We ran r2SCAN with spin–orbit coupling on electrons in the conduction band of Sr2BiSbO6 (space group #12) and found that its Seebeck coefficient S at T = 900 K and doping concentration 1e+18 cm⁻³ is -648 μV K⁻¹, its Seebeck coefficient S at T = 900 K and doping concentration 1e+19 cm⁻³ is -451 μV K⁻¹, its Seebeck coefficient S at T = 900 K and doping concentration 1e+20 cm⁻³ is -265 μV K⁻¹ and its Seebeck coefficient S at T = 900 K and doping concentration 1e+21 cm⁻³ is -121 μV K⁻¹.
We ran r2SCAN with spin–orbit coupling on holes in Cs2NaTbCl6 (space group #225) and found that its Seebeck coefficient S at T = 900 K and doping concentration 1e+18 cm⁻³ is 832 μV K⁻¹, its Seebeck coefficient S at T = 900 K and doping concentration 1e+19 cm⁻³ is 634 μV K⁻¹, its Seebeck coefficient S at T = 900 K and doping concentration 1e+20 cm⁻³ is 436 μV K⁻¹ and its Seebeck coefficient S at T = 900 K and doping concentration 1e+21 cm⁻³ is 238 μV K⁻¹.
When holes in soddyite (U2SiO8·2H2O) is calculated with r2SCAN with spin–orbit coupling, the Seebeck coefficient S at T = 900 K and doping concentration 1e+18 cm⁻³ is 719 μV K⁻¹, the Seebeck coefficient S at T = 900 K and doping concentration 1e+19 cm⁻³ is 520 μV K⁻¹, the Seebeck coefficient S at T = 900 K and doping concentration 1e+20 cm⁻³ is 323 μV K⁻¹ and the Seebeck coefficient S at T = 900 K and doping concentration 1e+21 cm⁻³ is 133 μV K⁻¹.
When electrons in the conduction band of SrV2O6 (space group #62) is calculated with HSE06 with spin–orbit coupling (remark: The electrons are so heavy that they may hop rather than move in bands, which the calculation assumes), the Seebeck coefficient S at T = 900 K and doping concentration 1e+18 cm⁻³ is -888 μV K⁻¹, the Seebeck coefficient S at T = 900 K and doping concentration 1e+19 cm⁻³ is -690 μV K⁻¹, the Seebeck coefficient S at T = 900 K and doping concentration 1e+20 cm⁻³ is -492 μV K⁻¹ and the Seebeck coefficient S at T = 900 K and doping concentration 1e+21 cm⁻³ is -290 μV K⁻¹.
We ran HSE06 with spin–orbit coupling on holes in SrZr(PO4)2 (space group #2) and found that its Seebeck coefficient S at T = 900 K and doping concentration 1e+18 cm⁻³ is 834 μV K⁻¹, its Seebeck coefficient S at T = 900 K and doping concentration 1e+19 cm⁻³ is 636 μV K⁻¹, its Seebeck coefficient S at T = 900 K and doping concentration 1e+20 cm⁻³ is 438 μV K⁻¹ and its Seebeck coefficient S at T = 900 K and doping concentration 1e+21 cm⁻³ is 243 μV K⁻¹.
When holes in BiSb3Te3S3 (space group #8) is calculated with HSE06 with spin–orbit coupling, the Seebeck coefficient S at T = 900 K and doping concentration 1e+18 cm⁻³ is 26 μV K⁻¹, the Seebeck coefficient S at T = 900 K and doping concentration 1e+19 cm⁻³ is 244 μV K⁻¹, the Seebeck coefficient S at T = 900 K and doping concentration 1e+20 cm⁻³ is 174 μV K⁻¹ and the Seebeck coefficient S at T = 900 K and doping concentration 1e+21 cm⁻³ is 80 μV K⁻¹.
We ran HSE06 with spin–orbit coupling on holes in Sr3CaO4 (space group #221) and found that its Seebeck coefficient S at T = 900 K and doping concentration 1e+18 cm⁻³ is 893 μV K⁻¹, its Seebeck coefficient S at T = 900 K and doping concentration 1e+19 cm⁻³ is 695 μV K⁻¹, its Seebeck coefficient S at T = 900 K and doping concentration 1e+20 cm⁻³ is 497 μV K⁻¹ and its Seebeck coefficient S at T = 900 K and doping concentration 1e+21 cm⁻³ is 305 μV K⁻¹.
When holes in BaAg2Se2 (space group #164) is calculated with HSE06 with spin–orbit coupling, the Seebeck coefficient S at T = 900 K and doping concentration 1e+18 cm⁻³ is 674 μV K⁻¹, the Seebeck coefficient S at T = 900 K and doping concentration 1e+19 cm⁻³ is 477 μV K⁻¹, the Seebeck coefficient S at T = 900 K and doping concentration 1e+20 cm⁻³ is 291 μV K⁻¹ and the Seebeck coefficient S at T = 900 K and doping concentration 1e+21 cm⁻³ is 143 μV K⁻¹.
We ran HSE06 with spin–orbit coupling on holes in SrZr(BO3)2 (space group #148) and found that its Seebeck coefficient S at T = 900 K and doping concentration 1e+18 cm⁻³ is 829 μV K⁻¹, its Seebeck coefficient S at T = 900 K and doping concentration 1e+19 cm⁻³ is 630 μV K⁻¹, its Seebeck coefficient S at T = 900 K and doping concentration 1e+20 cm⁻³ is 432 μV K⁻¹ and its Seebeck coefficient S at T = 900 K and doping concentration 1e+21 cm⁻³ is 235 μV K⁻¹.
When holes in CaC2O4 (space group #53) is calculated with r2SCAN with spin–orbit coupling (remark: The holes are so heavy that they may hop rather than move in bands, which the calculation assumes), the Seebeck coefficient S at T = 900 K and doping concentration 1e+18 cm⁻³ is 789 μV K⁻¹, the Seebeck coefficient S at T = 900 K and doping concentration 1e+19 cm⁻³ is 591 μV K⁻¹, the Seebeck coefficient S at T = 900 K and doping concentration 1e+20 cm⁻³ is 392 μV K⁻¹ and the Seebeck coefficient S at T = 900 K and doping concentration 1e+21 cm⁻³ is 188 μV K⁻¹.
We ran r2SCAN with spin–orbit coupling on electrons in the conduction band of Cu2HgSiTe3Se (space group #8) (remark: The undoped crystal's own electrons and holes change the coefficient by 10 μV/K or more up to 10¹⁸ per cm³ at 300 K, up to 10¹⁹ at 600 K and up to 10¹⁹ at 900 K, and the second set's often at heavier doping and lower temperature too. Those values hang on the gap, and on giving electrons and holes the same relaxation time. r2SCAN usually makes a gap too narrow. HSE06 gives these bands a gap of 0.59 eV) and found that its Seebeck coefficient S at T = 900 K and doping concentration 1e+18 cm⁻³ is -71 μV K⁻¹, its Seebeck coefficient S at T = 900 K and doping concentration 1e+19 cm⁻³ is -110 μV K⁻¹ and its Seebeck coefficient S at T = 900 K and doping concentration 1e+20 cm⁻³ is -123 μV K⁻¹.
When electrons in the conduction band of Mg2CdZnS4 (space group #121) is calculated with HSE06 with spin–orbit coupling, the Seebeck coefficient S at T = 900 K and doping concentration 1e+18 cm⁻³ is -452 μV K⁻¹, the Seebeck coefficient S at T = 900 K and doping concentration 1e+19 cm⁻³ is -259 μV K⁻¹ and the Seebeck coefficient S at T = 900 K and doping concentration 1e+20 cm⁻³ is -99 μV K⁻¹.
We ran r2SCAN with spin–orbit coupling on holes in LiMg2RuH7 (space group P63/mmc) (remark: The holes are so heavy that they may hop rather than move in bands, which the calculation assumes) and found that its Seebeck coefficient S at T = 900 K and doping concentration 1e+18 cm⁻³ is 887 μV K⁻¹, its Seebeck coefficient S at T = 900 K and doping concentration 1e+19 cm⁻³ is 689 μV K⁻¹, its Seebeck coefficient S at T = 900 K and doping concentration 1e+20 cm⁻³ is 491 μV K⁻¹ and its Seebeck coefficient S at T = 900 K and doping concentration 1e+21 cm⁻³ is 294 μV K⁻¹.
When holes in Na2CS3 (space group #15) is calculated with r2SCAN with spin–orbit coupling, the Seebeck coefficient S at T = 900 K and doping concentration 1e+18 cm⁻³ is 744 μV K⁻¹, the Seebeck coefficient S at T = 900 K and doping concentration 1e+19 cm⁻³ is 552 μV K⁻¹, the Seebeck coefficient S at T = 900 K and doping concentration 1e+20 cm⁻³ is 354 μV K⁻¹ and the Seebeck coefficient S at T = 900 K and doping concentration 1e+21 cm⁻³ is 158 μV K⁻¹.
We ran r2SCAN with spin–orbit coupling on electrons in the conduction band of Zr2SeS3 (space group #12) (remark: The undoped crystal's own electrons and holes change the coefficient by 10 μV/K or more up to 10¹⁸ per cm³ at 900 K, and the second set's often at heavier doping and lower temperature too. Those values hang on the gap, and on giving electrons and holes the same relaxation time. r2SCAN usually makes a gap too narrow. HSE06 gives these bands a gap of 1.26 eV) and found that its Seebeck coefficient S at T = 900 K and doping concentration 1e+18 cm⁻³ is -403 μV K⁻¹, its Seebeck coefficient S at T = 900 K and doping concentration 1e+19 cm⁻³ is -484 μV K⁻¹, its Seebeck coefficient S at T = 900 K and doping concentration 1e+20 cm⁻³ is -297 μV K⁻¹ and its Seebeck coefficient S at T = 900 K and doping concentration 1e+21 cm⁻³ is -121 μV K⁻¹.
When electrons in the conduction band of defect chalcopyrite HgAl2S4 is calculated with HSE06 with spin–orbit coupling, the Seebeck coefficient S at T = 900 K and doping concentration 1e+18 cm⁻³ is -478 μV K⁻¹, the Seebeck coefficient S at T = 900 K and doping concentration 1e+19 cm⁻³ is -284 μV K⁻¹ and the Seebeck coefficient S at T = 900 K and doping concentration 1e+20 cm⁻³ is -121 μV K⁻¹.
We ran r2SCAN with spin–orbit coupling on holes in PdO2 (space group Pnnm) (remark: The undoped crystal's own electrons and holes change the coefficient by 10 μV/K or more up to 10²⁰ per cm³ at 600 K and up to 10²¹ at 900 K, and the second set's often at heavier doping and lower temperature too. Those values, of which some even have their sign reversed, hang on the gap, and on giving electrons and holes the same relaxation time. r2SCAN usually makes a gap too narrow. HSE06 gives these bands a gap of 1.41 eV) and found that its Seebeck coefficient S at T = 900 K and doping concentration 1e+18 cm⁻³ is -79 μV K⁻¹, its Seebeck coefficient S at T = 900 K and doping concentration 1e+19 cm⁻³ is -61 μV K⁻¹, its Seebeck coefficient S at T = 900 K and doping concentration 1e+20 cm⁻³ is 113 μV K⁻¹ and its Seebeck coefficient S at T = 900 K and doping concentration 1e+21 cm⁻³ is 296 μV K⁻¹.
We ran HSE06 with spin–orbit coupling on electrons in hexagonal Li3P (space group P63/mmc) and found that its Seebeck coefficient S at T = 900 K and doping concentration 1e+18 cm⁻³ is -542 μV K⁻¹, its Seebeck coefficient S at T = 900 K and doping concentration 1e+19 cm⁻³ is -346 μV K⁻¹ and its Seebeck coefficient S at T = 900 K and doping concentration 1e+20 cm⁻³ is -163 μV K⁻¹.
We ran r2SCAN with spin–orbit coupling on electrons in the conduction band of Rb4CaBr6 (space group #167) and found that its Seebeck coefficient S at T = 900 K and doping concentration 1e+18 cm⁻³ is -512 μV K⁻¹, its Seebeck coefficient S at T = 900 K and doping concentration 1e+19 cm⁻³ is -316 μV K⁻¹ and its Seebeck coefficient S at T = 900 K and doping concentration 1e+20 cm⁻³ is -137 μV K⁻¹.
We ran r2SCAN with spin–orbit coupling on holes in RbAlF4 (space group #127) (remark: The holes are so heavy that they may hop rather than move in bands, which the calculation assumes) and found that its Seebeck coefficient S at T = 900 K and doping concentration 1e+18 cm⁻³ is 900 μV K⁻¹, its Seebeck coefficient S at T = 900 K and doping concentration 1e+19 cm⁻³ is 702 μV K⁻¹, its Seebeck coefficient S at T = 900 K and doping concentration 1e+20 cm⁻³ is 503 μV K⁻¹ and its Seebeck coefficient S at T = 900 K and doping concentration 1e+21 cm⁻³ is 305 μV K⁻¹.
We ran HSE06 with spin–orbit coupling on holes in Ba5Bi2O2 (space group P4/mmm) and found that its Seebeck coefficient S at T = 900 K and doping concentration 1e+18 cm⁻³ is 34 μV K⁻¹, its Seebeck coefficient S at T = 900 K and doping concentration 1e+19 cm⁻³ is 156 μV K⁻¹ and its Seebeck coefficient S at T = 900 K and doping concentration 1e+20 cm⁻³ is 132 μV K⁻¹.
We ran HSE06 with spin–orbit coupling on holes in Y2AgF7 (space group #166) (remark: The holes are so heavy that they may hop rather than move in bands, which the calculation assumes) and found that its Seebeck coefficient S at T = 900 K and doping concentration 1e+18 cm⁻³ is 840 μV K⁻¹, its Seebeck coefficient S at T = 900 K and doping concentration 1e+19 cm⁻³ is 641 μV K⁻¹, its Seebeck coefficient S at T = 900 K and doping concentration 1e+20 cm⁻³ is 443 μV K⁻¹ and its Seebeck coefficient S at T = 900 K and doping concentration 1e+21 cm⁻³ is 248 μV K⁻¹.
We ran HSE06 with spin–orbit coupling on holes in ZnSnAs2 (space group #160) and found that its Seebeck coefficient S at T = 900 K and doping concentration 1e+18 cm⁻³ is -63 μV K⁻¹, its Seebeck coefficient S at T = 900 K and doping concentration 1e+19 cm⁻³ is 6 μV K⁻¹, its Seebeck coefficient S at T = 900 K and doping concentration 1e+20 cm⁻³ is 176 μV K⁻¹ and its Seebeck coefficient S at T = 900 K and doping concentration 1e+21 cm⁻³ is 77 μV K⁻¹.
We ran r2SCAN with spin–orbit coupling on holes in LuAlO3 (space group I4/mcm) and found that its Seebeck coefficient S at T = 900 K and doping concentration 1e+18 cm⁻³ is 913 μV K⁻¹, its Seebeck coefficient S at T = 900 K and doping concentration 1e+19 cm⁻³ is 715 μV K⁻¹, its Seebeck coefficient S at T = 900 K and doping concentration 1e+20 cm⁻³ is 516 μV K⁻¹ and its Seebeck coefficient S at T = 900 K and doping concentration 1e+21 cm⁻³ is 318 μV K⁻¹.
When electrons in the conduction band of Cs2Li2GeO4 (space group #2) is calculated with HSE06 with spin–orbit coupling, the Seebeck coefficient S at T = 900 K and doping concentration 1e+18 cm⁻³ is -524 μV K⁻¹, the Seebeck coefficient S at T = 900 K and doping concentration 1e+19 cm⁻³ is -328 μV K⁻¹ and the Seebeck coefficient S at T = 900 K and doping concentration 1e+20 cm⁻³ is -148 μV K⁻¹.
We ran r2SCAN with spin–orbit coupling on electrons in Sc2Te3 (space group R-3) (remark: The undoped crystal's own electrons and holes change the coefficient by 10 μV/K or more up to 10¹⁹ per cm³ at 300 K, up to 10²⁰ at 600 K and up to 10²⁰ at 900 K, and the second set's often at heavier doping and lower temperature too. Those values, of which some even have their sign reversed, hang on the gap, and on giving electrons and holes the same relaxation time. r2SCAN usually makes a gap too narrow. HSE06 gives these bands a gap of 0.56 eV) and found that its Seebeck coefficient S at T = 900 K and doping concentration 1e+18 cm⁻³ is 99 μV K⁻¹, its Seebeck coefficient S at T = 900 K and doping concentration 1e+19 cm⁻³ is 84 μV K⁻¹, its Seebeck coefficient S at T = 900 K and doping concentration 1e+20 cm⁻³ is -101 μV K⁻¹ and its Seebeck coefficient S at T = 900 K and doping concentration 1e+21 cm⁻³ is -146 μV K⁻¹.
When holes in Ba5Ta4O15 (space group #164) is calculated with r2SCAN with spin–orbit coupling, the Seebeck coefficient S at T = 900 K and doping concentration 1e+18 cm⁻³ is 825 μV K⁻¹, the Seebeck coefficient S at T = 900 K and doping concentration 1e+19 cm⁻³ is 627 μV K⁻¹, the Seebeck coefficient S at T = 900 K and doping concentration 1e+20 cm⁻³ is 429 μV K⁻¹ and the Seebeck coefficient S at T = 900 K and doping concentration 1e+21 cm⁻³ is 236 μV K⁻¹.
When electrons in the conduction band of CaPtGe2 (space group #71) is calculated with r2SCAN with spin–orbit coupling (remark: The undoped crystal's own electrons and holes change the coefficient by 10 μV/K or more up to 10²⁰ per cm³ at 300 K, up to 10²¹ at 600 K and up to 10²¹ at 900 K, and the second set's often at heavier doping and lower temperature too. Those values hang on the overlap, and on giving electrons and holes the same relaxation time. HSE06 gives these bands no gap), the Seebeck coefficient S at T = 900 K and doping concentration 1e+18 cm⁻³ is -14 μV K⁻¹, the Seebeck coefficient S at T = 900 K and doping concentration 1e+19 cm⁻³ is -14 μV K⁻¹, the Seebeck coefficient S at T = 900 K and doping concentration 1e+20 cm⁻³ is -14 μV K⁻¹ and the Seebeck coefficient S at T = 900 K and doping concentration 1e+21 cm⁻³ is -11 μV K⁻¹.
We ran HSE06 with spin–orbit coupling on electrons in the conduction band of Ga2Si2O7 (space group #14) and found that its Seebeck coefficient S at T = 900 K and doping concentration 1e+18 cm⁻³ is -520 μV K⁻¹, its Seebeck coefficient S at T = 900 K and doping concentration 1e+19 cm⁻³ is -324 μV K⁻¹ and its Seebeck coefficient S at T = 900 K and doping concentration 1e+20 cm⁻³ is -145 μV K⁻¹.
When holes in CaAgAsO4 (space group #63) is calculated with r2SCAN with spin–orbit coupling, the Seebeck coefficient S at T = 900 K and doping concentration 1e+18 cm⁻³ is 810 μV K⁻¹, the Seebeck coefficient S at T = 900 K and doping concentration 1e+19 cm⁻³ is 612 μV K⁻¹, the Seebeck coefficient S at T = 900 K and doping concentration 1e+20 cm⁻³ is 414 μV K⁻¹ and the Seebeck coefficient S at T = 900 K and doping concentration 1e+21 cm⁻³ is 216 μV K⁻¹.
When holes in Ag2HgGeTe2S2 (space group #42) is calculated with HSE06 with spin–orbit coupling, the Seebeck coefficient S at T = 900 K and doping concentration 1e+18 cm⁻³ is -86 μV K⁻¹, the Seebeck coefficient S at T = 900 K and doping concentration 1e+19 cm⁻³ is 319 μV K⁻¹, the Seebeck coefficient S at T = 900 K and doping concentration 1e+20 cm⁻³ is 299 μV K⁻¹ and the Seebeck coefficient S at T = 900 K and doping concentration 1e+21 cm⁻³ is 119 μV K⁻¹.
We ran HSE06 with spin–orbit coupling on holes in Ca2Hf7O16 (space group #148) and found that its Seebeck coefficient S at T = 900 K and doping concentration 1e+18 cm⁻³ is 769 μV K⁻¹, its Seebeck coefficient S at T = 900 K and doping concentration 1e+19 cm⁻³ is 571 μV K⁻¹, its Seebeck coefficient S at T = 900 K and doping concentration 1e+20 cm⁻³ is 373 μV K⁻¹ and its Seebeck coefficient S at T = 900 K and doping concentration 1e+21 cm⁻³ is 178 μV K⁻¹.